At the MACE-MPA-0 (machine-learned potential) level, TiMnF6 in R-3, No. 148 shows a volume of the unit cell (hexagonal axes) of 389.8 Å³, a number of formula units Z of 3 and a volume per atom of 16.24 Å³.